Computed values

When francium thulium mercury selenide (FrTmHgSe3) (Cmcm, no. 63) is calculated with r2SCAN+rVV10, the electron DOS effective mass is 0.26 m₀, the effective density of states at the conduction band edge at 300 K is 3.3e+18 cm^-3, the splitting between the lowest and second-lowest conduction bands is 0.86 eV, the hole effective mass is 0.67 m₀, the mh* (DOS) is 1.1 m₀ and the 300 K effective density of valence-band states NV is 3e+19 cm^-3.
When strontium iron niobate (P21/c, no. 14) is calculated with r2SCAN+U, the electron DOS effective mass is 6.3 m₀, the effective density of states at the conduction band edge at 300 K is 3.9e+20 cm^-3, the gap to the next-higher conduction band in the same spin channel is 0.00 eV, the hole effective mass is 2.2 m₀, the mh* (DOS) is 2.6 m₀ and the 300 K effective density of valence-band states NV is 1.1e+20 cm^-3.